First-principles data

LiO (P-62m), +3% uniaxial strain along [1-100] by DFT-r2SCAN => a-axis length 5.413 Å, lattice constant c 3.951 Å, density ρ 2.325 g cm⁻³, average distance from each atom to its closest neighbor 1.770 Å, minimum first-shell distance around Li 1.976 Å, longest center-to-vertex distance in the Li coordination polyhedron 2.134 Å [experiment: unstrained LiO (P63/mmc): density 2.36 g/cm³ (given as specific gravity)]
BiScOS2 (P4/nmm, #129) by MACE-MPA-0 (machine-learned potential) => volume per atom 19.7 Å³/atom
Re2OBr8 (P-1, #2) by r²SCAN+rVV10 => number of electrons in occupied 5d states per Re atom 5.0, EF-referenced center of mass of the occupied Re 5d partial DOS -3.61 eV, number of electrons in occupied 2p states per O atom 4.6, EF-referenced center of mass of the occupied O 2p partial DOS -6.36 eV, number of electrons in occupied 4p states per Br atom 5.2, EF-referenced center of mass of the occupied Br 4p partial DOS -2.67 eV
CsSbCl6 (C2/c, #15) by r²SCAN+rVV10 shifted to the HSE06 gap => photon energy at which the direct absorption coefficient reaches 1 μm⁻¹ 3.58 eV, calculated absorption edge offset above Eg 0.16 eV, photon energy at which the direct absorption coefficient reaches 10 μm⁻¹ 3.83 eV, optical absorption coefficient for vertical transitions at a wavelength of 589 nm 0.00 per μm, ideal solar conversion efficiency of a 0.5 micron thick PV cell without phonon-assisted absorption 1.0 %